Sr3CaRhO6 (No. 167) by r2SCAN -> phonon entropy at 50 K 14 J/(mol K), phonon entropy at 100 K 62 J/(mol K), phonon entropy at 200 K 164 J/(mol K), phonon entropy at 298 K 249 J/(mol K), phonon entropy at 600 K 422 J/(mol K), phonon entropy at 1000 K 559 J/(mol K)
Cu5Sn4 co-doped with Au (7 of 15 Cu sites) and Zn (6 of 12 Sn sites) by r2SCAN -> excess volume relative to the pure elements 1.44 %, heat of formation -0.110 eV/atom, reaction energy for formation from competing phases 0.032 eV/atom
Mo2IrNi (Pmmm) by r2SCAN -> lowest ω_opt(Γ) (< 0 if imaginary) 128.8 cm⁻¹, isotropically averaged linear thermal expansion coefficient (TEC) at 300 K 7.166 ppm/K, Grüneisen constant γ at 300 K 2.206, heat capacity at 300 K under constant pressure 97.36 J/(mol K), entropy at 298.15 K 128.40 J/(mol K)
Sc8FeCo2 (No. 12) by r2SCAN -> formation energy relative to the convex hull 88 meV per atom, energy of cohesion 4.26 eV atom⁻¹, total density of states (TDOS) at E_F 1.09 per eV per atom, unenhanced Sommerfeld coefficient γ 28.3 mJ/(mol K²), ρ_calc 4.18 g cm⁻³
Ca2Si5N8 (No. 9) by r²SCAN, quasi-harmonic to first order, at constant pressure, with the electrons' part, if any -> heat capacity at constant pressure at 300 K (r2SCAN) 226 J/(mol K)
Rh2NiSn (No. 139) by r2SCAN -> formation energy relative to the convex hull 0.0 meV per atom, energy of cohesion 4.99 eV atom⁻¹, total density of states (TDOS) at E_F 0.66 per eV per atom, unenhanced Sommerfeld coefficient γ 6.24 mJ/(mol K²), ρ_calc 11 g cm⁻³, formation energy with SOC -0.284 eV atom⁻¹
Tl2NiBr6 (Fm-3m) by r²SCAN+U+rVV10 -> formation energy relative to the convex hull 143 meV per atom, total density of states (TDOS) at E_F 0.52 per eV per atom, unenhanced Sommerfeld coefficient γ 11.07 mJ/(mol K²), ρ_calc 6.29 g cm⁻³, formation energy with SOC -0.518 eV atom⁻¹
CeOsGe3 (No. 107) by r2SCAN -> formation energy relative to the convex hull 0.0 meV per atom, energy of cohesion 5.27 eV atom⁻¹, total density of states (TDOS) at E_F 0.56 per eV per atom, unenhanced Sommerfeld coefficient γ 6.60 mJ/(mol K²), ρ_calc 9.22 g cm⁻³, formation energy with SOC -0.515 eV atom⁻¹
Mg2MnIr5B2 (P4/mbm) by r2SCAN -> formation energy relative to the convex hull 0.0 meV per atom, energy of cohesion 5.99 eV atom⁻¹, total density of states (TDOS) at E_F 0.28 per eV per atom, unenhanced Sommerfeld coefficient γ 6.7 mJ/(mol K²), ρ_calc 13.96 g cm⁻³, formation energy with SOC -0.509 eV atom⁻¹
Os5Pt (No. 65) by r²SCAN, harmonic, at constant volume -> r2SCAN harmonic phonon heat capacity at 298 K 143.4 J/(mol K)
Sr3Al8 (Immm) by r2SCAN -> formation energy relative to the convex hull 19 meV per atom, energy of cohesion 3.36 eV atom⁻¹, total density of states (TDOS) at E_F 0.41 per eV per atom, unenhanced Sommerfeld coefficient γ 10.8 mJ/(mol K²), ρ_calc 2.90 g cm⁻³
TiMo4Cr (No. 12) by r2SCAN -> formation energy relative to the convex hull 103 meV per atom, energy of cohesion 5.13 eV atom⁻¹, total density of states (TDOS) at E_F 0.55 per eV per atom, unenhanced Sommerfeld coefficient γ 7.74 mJ/(mol K²), ρ_calc 8.92 g cm⁻³
BaPtGa3 (Cmcm) by r2SCAN -> formation energy relative to the convex hull 0.0 meV per atom, energy of cohesion 3.97 eV atom⁻¹, total density of states (TDOS) at E_F 0.34 per eV per atom, unenhanced Sommerfeld coefficient γ 4.00 mJ/(mol K²), ρ_calc 8.30 g cm⁻³, formation energy with SOC -0.708 eV atom⁻¹
Ba2AgZn3Bi4 (No. 115) by r²SCAN+rVV10 -> formation energy relative to the convex hull 54 meV per atom, energy of cohesion 2.74 eV atom⁻¹, total density of states (TDOS) at E_F 0.30 per eV per atom, unenhanced Sommerfeld coefficient γ 7.1 mJ/(mol K²), ρ_calc 8.30 g cm⁻³, formation energy with SOC -0.435 eV atom⁻¹
YRuAl4 (No. 51) by r2SCAN -> formation energy relative to the convex hull 56 meV per atom, energy of cohesion 4.75 eV atom⁻¹, total density of states (TDOS) at E_F 0.31 per eV per atom, unenhanced Sommerfeld coefficient γ 4.32 mJ/(mol K²), ρ_calc 4.57 g cm⁻³
TiMnNi2Pt2Al2 (No. 115) by r2SCAN -> formation energy relative to the convex hull 24 meV per atom, energy of cohesion 5.23 eV atom⁻¹, total density of states (TDOS) at E_F 0.59 per eV per atom, unenhanced Sommerfeld coefficient γ 11.12 mJ/(mol K²), ρ_calc 10.05 g cm⁻³, formation energy with SOC -0.754 eV atom⁻¹